Computed values

compound; symmetry; system; method; result
Mg-Al compound Mg5Al2; Ibam, no. 72; -; r2SCAN; maximum ρλ over the transport axes 16.0 ×10⁻¹⁶ Ω m²
NaCdAs; Pnma; interstitial Na, in the growth that favours it most; r²SCAN with HSE06 band edges; midgap formation energy 0.94 eV
C10H4ClNO2S2; Pnma, no. 62; -; r²SCAN+rVV10 shifted to the HSE06 gap; "computed energy difference ΔE (absorption onset minus band gap) 0.28 eV; optical absorption edge at 10 μm⁻¹ (direct transitions only) 2.21 eV; α_direct at λ = 589 nm 5.8 per μm; theoretical maximum power conversion efficiency of a 0.5 μm thick solar cell from direct absorption 19.7 %"
La/BP(110) contact; -; -; r2SCAN; γ_int -2.22 J m⁻²
rhombohedral Ba3As2O8(01-12) covered by tetragonal HgCdTe2(100) [zincblende (110)]; -; -; r²SCAN+rVV10; "interface separation energy 0.439 J m⁻²; shortest nearest-neighbour distance across the interface 2.22 angstrom; interfacial dipole shift 0.876 eV"
Ba-Mg-Sn compound BaMg3Sn2; C2/m, no. 12; -; r2SCAN; "Vzz(Ba) 3.65 ×10²¹ V/m²; barium electric field gradient (EFG) asymmetry parameter 0.43; magnitude of the Ba quadrupole coupling constant 20.8 MHz; Ba NQR frequency ν_NQR (highest line) 10.7 MHz"
zinc molybdenum nitride (ZnMoN2); P63/mmc, no. 194; -; HSE06; "computed smallest direct gap 2.37 eV; computed band gap including spin-orbit coupling 0.98 eV"
Mn-Ru-Al compound MnRu2Al3; P4/mmm, no. 123; lattice parameters set to MnFe2Al3 values; PBEsol; "average nearest-neighbour interatomic distance 2.480 angstrom; mean distance between the ruthenium site and the 8 closest atoms 2.491 angstrom"